Computed values

1. Cs₂SbCl₆ (I4₁/amd): r2SCAN+rVV10 average Bader volume of Cs 35.9 Å^3, average Bader volume of Sb 15.1 Å^3, average Bader volume of Cl 31.2 Å^3
2. hafnium nickel boride (HfNi₅B₂) (Immm): DFT (r2SCAN) heat of formation -0.46 eV/atom
3. Ca3Pt2Sn4 (C2/m): DFT (r2SCAN) Drude plasma frequency 3.07 eV, Fermi-surface rms average of vF 4.86 ×10⁵ m/s, ρλ 27.2 ×10⁻¹⁶ Ω m², smallest principal plasma frequency 2.75 eV, maximum plasma energy ħω_p 3.58 eV, ρλ product along the best axis 21.3 ×10⁻¹⁶ Ω m²
4. y-yttrium pyrosilicate, promethium-for-yttrium substitution, in the growth that favours it most: r2SCAN with HSE06 band edges (remark: further charges may be stable) formation energy (EF = Eg/2) 0.05 eV
5. WC-type chromium monocarbide (P6̄m2): DFT (r2SCAN) DOS at EF 0.30 per eV per atom
6. Pb3Sn2HgTe6 (Pm): MS-PBEl (remark: doubtful: the average over energy may be far from the value at the Fermi level itself, and can even change the other way) N(E) within ~0.4 eV of EF 0.251 states/eV per atom
7. Nb2Ir2SnSi (Pm), 193Ir Mössbauer spectrum: DFT (r2SCAN) average isomer shift relative to Ir metal 1.29 mm/s
8. actinium phosphide (AcP₂) (Cc): r2SCAN+rVV10 actinium 6d occupation number per atom 2.0, actinium 5f occupation number per atom 0.5, occupied Ac 5f band center relative to the valence band maximum -2.93 eV, phosphorus 3p occupation number per atom 3.6, occupied P 3p band center relative to the valence band maximum -2.80 eV